First-principles data

According to r²SCAN+U, FeCdLi2Cl6 in #1 has a distance to the next valence band of its spin of 0.57 eV.
At the r²SCAN+U level, Y2V2O7 in Fd-3m shows a volume of 11.4 Å³/atom.
At the HSE06+SOC level, CdS0.25Se0.75/ZnS0.1875Te0.8125 on Cd0.5Mg0.5Se(110) shows an electron barrier from the first layer into the second of 1.010 eV, a hole barrier from the first layer into the second of -0.773 eV, a calculated first layer's gap of 1.515 eV and a calculated second layer's gap of 1.752 eV.
At the r²SCAN level, Rh2Sr2Sb in #15 shows a resistivity times mean free path along worst axis of 96.7 ×10⁻¹⁶ Ω m².